Calculated properties

According to Boltzmann equation in the hybrid HSE06, ZnAlSbTe (Pca21, orthorhombic) (temperature: 300) has a mean lattice thermal conductivity at 300 K by the Boltzmann equation in HSE06 of 11.06 W/(m K), a lattice thermal conductivity in HSE06 at 300 K in the worst direction of 9.93 W/(m K), a ratio of the lattice thermal conductivity in HSE06 at 300 K in the best direction to that in the worst of 1.26, a mean width of the phonons, as a share of their frequency, in HSE06 at 300 K of 0.8 % and a share of the lattice thermal conductivity that is tunnelling between modes at 300 K by the Boltzmann equation in HSE06 of 0.71 %.
According to Boltzmann equation in the hybrid HSE06, NaGa3SnP4 (P3m1, trigonal) (temperature: 300) has a mean lattice thermal conductivity at 300 K by the Boltzmann equation in HSE06 of 7.94 W/(m K), a lattice thermal conductivity in HSE06 at 300 K in the worst direction of 1.33 W/(m K), a ratio of the lattice thermal conductivity in HSE06 at 300 K in the best direction to that in the worst of 8.4, a mean width of the phonons, as a share of their frequency, in HSE06 at 300 K of 1.0 % and a share of the lattice thermal conductivity that is tunnelling between modes at 300 K by the Boltzmann equation in HSE06 of 0.98 %.